First-principles data

formula & space group & system & functional & remark & result \\
\hline
Mg3Zn4Ga2 & #12 & - & r2SCAN meta-GGA & - & mean Bader charge (Mg) 1.58 e; mean Bader charge (Zn) -0.68 e; mean Bader charge (Ga) -1.01 e \\
Zn2V3O8 & R-3m & - & HSE06 hybrid DFT & - & calculated least direct gap 2.75 eV \\
BaMnNpO5 & C2/c & - & r²SCAN+U & - & effective density of valence states at 300 K 7.4e+19 per cm³; distance to the next valence band of its spin 0.21 eV; distance to the valence top of the other spin 1.20 eV \\
MgZrPt2Zn2 & #164 & - & r2SCAN meta-GGA & - & field gradient Vzz (Mg) -0.72 ×10²¹ V/m²; field gradient's asymmetry (Mg) 0.00; quadrupole coupling size (Mg) 3.45 MHz; highest NQR line (Mg) 1.04 MHz; field gradient Vzz (Zr) -4.04 ×10²¹ V/m²; field gradient's asymmetry (Zr) 0.00 \\
Ga2InB2P5 & Cm & - & HSE06 hybrid DFT & - & formation energy -0.2 eV per atom \\
La3Ga5SnO14 & P321 & F on O's site, site 2d at 1/3 2/3 0.82 & HSE06 hybrid DFT & By its imaginary polar vibration the perfect crystal would distort at 0 K, and these numbers are for the undistorted form & transition level above valence band (+1/-1) 4.46 eV; transition level below conduction band (+1/-1) 0.72 eV \\
Sr3Cu2Ag4 & C2/m & - & r2SCAN meta-GGA & - & mean Bader basin volume (Sr) 20.3 Å³; mean Bader basin volume (Cu) 23.7 Å³; mean Bader basin volume (Ag) 29.5 Å³ \\
Eu2Te4O11 & #15 & - & r2SCAN meta-GGA & - & gap slope with pressure 8.1 meV/GPa; calculated gap slope with log volume -0.40 eV; calculated least direct gap slope with log volume -0.36 eV; log moment slope with log volume 0.11; hydrostatic bulk modulus 48.8 GPa \\
LaRhAl3 & #107 & - & r2SCAN meta-GGA & - & electrons per atom (filled shells, La 5d) 2.1; band centre from the Fermi level (filled shells, La 5d) -2.17 eV; electrons per atom (filled shells, La 4f) 0.2; band centre from the Fermi level (filled shells, La 4f) -1.52 eV; electrons per atom (filled shells, Rh 4d) 8.5; band centre from the Fermi level (filled shells, Rh 4d) -2.52 eV \\
BaSn4(PO4)6 & R-3 & - & HSE06 hybrid DFT & - & electronic permittivity 2.70; refractive index 1.64; birefringence 0.023; reflectance below the gap 0.059; electronic polarisability 41.0 Å³ per formula unit \\
Ta5W3 & #123 & ε = -2.4% along [001], all other strain components zero & DFT (PBEsol) & - & density of states within about 0.2 eV of the Fermi level 0.842 states/eV per atom; energy relative to the unstrained cell 11.15 meV/atom; uniaxial stress, positive in tension -9.054 GPa \\
GaSnBiTe & #160 & - & r²SCAN+rVV10 & - & exfoliation energy 17.4 meV/Å²; exfoliation energy 70 meV/atom; exfoliation energy from a better stacking 17.8 meV/Å²; layer step in vacuum level 0.33 eV \\
La2Mn2Co15 & #166 & - & r2SCAN meta-GGA & - & site moments (La) -0.26 μB; site moments (Mn) 3.52 μB \\
Cu15AuAl4 & #123 & - & r2SCAN meta-GGA & - & reflectance (450 nm) 48 %; reflectance (550 nm) 60 %; reflectance (633 nm) 85 %; reflectance (650 nm) 87 % \\
CaHe2ZrF6 & #225 & neutral helium vacancy (V_He), supercell size: 40 atoms, reference: pure elements & HSE06 hybrid DFT & doubtful: it includes the strain energy of another functional's geometry & formation energy 0.0 eV \\
W15Sb14 & P-3m1 & no spin & r²SCAN+rVV10 & - & volume 23 Å³ per atom \\
Sn3S5Te & P31m & - & SG4 & - & calculated band gap 0.9 eV \\
Cs2USe2Br2 & #139 & - & r²SCAN+rVV10 shifted to the HSE06 gap & - & refractive index at long wavelengths 2.05; electronic permittivity 4.20; refractive index at 589 nm 2.44; birefringence at long wavelengths 0.280; birefringence at 589 nm 0.780; onset of direct absorption at 1 per μm 2.09 eV \\
Zr4MnBi2 & I4/mcm & - & r2SCAN meta-GGA & - & largest atomic moment 2.65 μB; magnetisation 0.00 T; size of the spin polarisation at Fermi level 0.00 %; lead of parallel spins over the best other order -25 meV per magnetic atom \\
Ga2Se2Te & #109 & cadmium dopant on a gallium site (Cd_Ga), site fraction 1/12 & HSE06 hybrid DFT & - & calculated widest gap near the Fermi level 2.365 eV; calculated gap between filled and empty levels 0.000 eV \\
tripotassium hydrogen diselenate & #15 & hole-type charge carriers & HSE06 + SOC & - & highest power factor over relaxation time (300 K) 6.6 ×10¹⁰ W/(m K² s); highest power factor over relaxation time (600 K) 8.3 ×10¹⁰ W/(m K² s) \\
BaAg3S3 & #176 & - & r²SCAN+rVV10 & - & unscreened plasma energy of free electrons 2.10 eV; least unscreened plasma energy over polarisations 1.10 eV; lowest plasmon 1.71 eV; width of clear window above plasmon 1.61 eV; sunlight absorbed by an opaque piece 73 %; daylight through a 10 nm film 93 % \\
ZnMnCr4Te8 & #216 & evaluated at temperature T = 300 K & r²SCAN+rVV10 & - & median free path (heat carriers) 130 nm; median speed (heat carriers) 1.9 km/s; median lifetime (heat carriers) 61 ps \\
LaTiNO2 & #24 & +1% equibiaxial strain in (001) & PET-MAD-S 1.6 (machine-learned potential) & - & energy relative to the unstrained cell 2.782 meV/atom; mean in-plane stress, positive in tension 3.579 GPa \\
Ac2CuO4 & #139 & - & r²SCAN+U & - & electrons per atom (filled shells, O 2p) 4.8; band centre from the valence band top (filled shells, O 2p) -2.27 eV \\
SrLa2NbO6 & #148 & - & SevenNet-l3i5 (machine-learned potential) & - & volume 16 Å³ per atom \\
MgZr2SnO6 & P21/c & - & r²SCAN+rVV10 & - & volume 13 Å³ per atom \\
melt-quenched amorphous germanium-silicon-tellurium-selenium (5 at.% Ge, 15 at.% Si, 45 at.% Te and 35 at.% Se) & - & - & r²SCAN+rVV10 & a learned potential made the glass; the alloy has partly unmixed; its conductivities tend to be high & Cahill-Pohl minimum thermal conductivity at 300 K 0.23 W/(m K); Cahill-Pohl minimum thermal conductivity at high temperature 0.24 W/(m K); longitudinal speed of sound 2.13 km/s; transverse speed of sound 1.16 km/s \\
Pb2P3O10 & #8 & - & r2SCAN meta-GGA & - & density 5.55 g/cm³ \\
RbCrP2Se7 & #5 & - & r²SCAN+rVV10 & - & mean Bader charge (Rb) 0.85 e; mean Bader charge (Cr) 1.27 e; mean Bader charge (P) 0.52 e; mean Bader charge (Se) -0.45 e \\
In4As3Bi & #38 & - & LMBJ & - & calculated band gap 0.0 eV \\
Ag2GeS3 & #44 & - & HSE06 + SOC & - & undoped conductivity over relaxation time (a, 600 K) 0.0040 ×10¹⁸ per Ω m s; undoped conductivity over relaxation time (a, 900 K) 0.098 ×10¹⁸ per Ω m s; undoped conductivity over relaxation time (b, 600 K) 0.0013 ×10¹⁸ per Ω m s; undoped conductivity over relaxation time (b, 900 K) 0.025 ×10¹⁸ per Ω m s; undoped conductivity over relaxation time (c, 600 K) 0.0016 ×10¹⁸ per Ω m s; undoped conductivity over relaxation time (c, 900 K) 0.034 ×10¹⁸ per Ω m s \\